hexagonal NbCo5 in P-62m
functional: PBEsol
average volume per atom: 11.2 Å^3/atom